When the AlInBP3(010) surface (space group Imm2) (3.7 Å thick layer) is calculated with HSE06, the CBM depth below vacuum is 3.6 eV.

When carbonyl sulfide (space group R3m) is calculated with r2SCAN+rVV10, the mean atoms-in-molecules (AIM) basin volume for C is 11.0 Å^3, the mean atoms-in-molecules (AIM) basin volume for O is 20.0 Å^3 and the mean atoms-in-molecules (AIM) basin volume for S is 29.9 Å^3.

When Tl2LaRbI6 (space group R3) is calculated with MS1, the harmonic mean of the directional hole effective masses is 1.019 m0.

We ran r2SCAN on lithium beryllium silicate (space group I-4) and found that its shear modulus of elasticity is 76 GPa and its Young modulus is 188 GPa.

We ran HSE06 on Sn3Ag2Ca (space group P6/mmm) (in the BaAg2Sn3 lattice) and found that its lowest zone-center optical phonon frequency (negative if imaginary) is 16.25 cm^-1.

We ran r2SCAN+rVV10 on Cs2H4TeO6 (space group C2/c) and found that its closest H–O contact distance is 1.00 Å, its closest Te–O contact distance is 1.87 Å and its closest Cs–O contact distance is 3.00 Å.

We ran r2SCAN+rVV10 on Y4GeSbSe2 (space group P2/m) and found that its ΔE_f is -1.7 eV/atom.

When HgCeF6 (space group Fm-3m) is calculated with r2SCAN, the E_CB2 − E_CB1 is 0.25 eV, the effective mass of holes is 1.6 m0, the hole DOS effective mass is 13 m0, the effective density of states in the valence band at room temperature is 1.2e+21 cm^-3 and the valence-band separation E_v1 − E_v2 is 0.00 eV.